Computed values

## Pd3Au4Mn2 [C2/m, monoclinic]
DFT (PBEsol) results
remark: not the ground state
unit cell volume (18 atoms): 278.3 Å³

## P4Te3 [R-3m, rhombohedral]
HSE06 hybrid DFT results
remark: doubtful: it relaxed to a cell whose proportions differ from the given one's by over 8%
cell volume V (hexagonal axes, 21 atoms): 479.0 Å³

## SnPdNiTi [F-43m, cubic]
r2SCAN meta-GGA results
unit cell volume (Z = 4): 245.4 Å³
volume per atom: 15.34 Å³

## Rh2MgB2 [I4/mmm, tetragonal]
DFT (PBEsol) results
volume of the unit cell: 114.7 Å³
number of formula units Z: 2

## Sn2GeSi [R-3m, rhombohedral]
r2SCAN meta-GGA results
volume of the conventional unit cell (hexagonal axes): 672.8 Å³
number of formula units Z: 6

## Al2In2PAs3 [Pmm2, orthorhombic]
r2SCAN meta-GGA results
volume of the conventional unit cell: 198.4 Å³
number of formula units Z: 1

## Na3SbSeS3 [R3c]
r2SCAN+rVV10 results
unit cell volume (hexagonal axes): 1133 Å³
number of atoms in the cell: 48

## Pd3Fe [P4/mmm, tetragonal]
PET-OMat-S (machine-learned potential) results
unit cell volume (Z = 1): 58.76 Å³
volume per atom: 14.69 Å³